Q: What does r2SCAN give for Ba3Mn2Fe2O8 [#1]?
A: The volume of the unit cell is 258.4 Å³, the number of formula units Z is 1 and the volume per atom is 17.23 Å³.

Task: estimate the PBEsol result for Cd5Be3Se6Te2 [#160].
Answer: volume of the unit cell (hexagonal axes, 48 atoms) 1206 Å³

Q: What does vdW-DF2 give for In2AlAs3 [#156]?
A: The volume of the unit cell (6 atoms) is 180.6 Å³ and the volume per atom is 30.10 Å³.

Q: What does PBE give for MgZn6O7 [Imm2]?
A: The volume of the unit cell is 346.0 Å³, the number of formula units Z is 2 and the volume per atom is 12.36 Å³.

Q: What does r2SCAN give for IrBi2 [Pnma]?
A: The volume of the unit cell is 318.7 Å³ and the number of formula units Z is 4.

Q: What does r2SCAN give for Li2B2SeS3 [#5]?
A: The volume of the unit cell (16 atoms) is 247.5 Å³ and the volume per atom is 15.47 Å³.

Task: estimate the r2SCAN result for K9V2P4F5 [#8].
Answer: volume of the unit cell 1028 Å³, number of formula units Z 2 and volume per atom 25.69 Å³

Task: estimate the HSE06+D3 result for Ga(NH3)H3 [#160].
Answer: volume of the unit cell (hexagonal axes) 230.6 Å³, number of atoms in the cell 24 and volume per atom 9.610 Å³

Task: estimate the r2SCAN result for Na2Rh12Ge7 [#174].
Answer: volume of the unit cell 323.6 Å³ and number of atoms in the cell 21

Q: What does MACE-MPA-0+D3(BJ) (machine-learned potential) give for rhombohedral SbI3?
A: The volume of the unit cell (hexagonal axes, Z = 6) is 952.5 Å³.

Task: estimate the r2SCAN result for Tl2WO6 [P321].
Answer: volume of the unit cell 720.4 Å³ and number of formula units Z 6

Task: estimate the r2SCAN+D3(BJ) result for ScTlTe3 [#36].
Answer: volume of the unit cell 666.7 Å³, number of formula units Z 4 and volume per atom 33.34 Å³

Task: estimate the MACE-MPA-0 (machine-learned potential) result for Pt2NiCu2Al5 [#8].
Answer: volume of the unit cell 293.3 Å³ and number of formula units Z 2

Q: What does MACE-MPA-0 (machine-learned potential) give for MnIr3Al2 [P4/mmm] (remark: not the ground state)?
A: The volume of the unit cell is 82.67 Å³, the number of atoms in the cell is 6 and the volume per atom is 13.78 Å³.

Task: estimate the r2SCAN+rVV10 result for 2H-CrSe2.
Answer: volume of the unit cell 113.9 Å³ and number of atoms in the cell 6

Q: What does r2SCAN+U give for Ag3NiBr2F6 [C2/m]?
A: The volume of the unit cell (24 atoms) is 396.5 Å³ and the volume per atom is 16.52 Å³.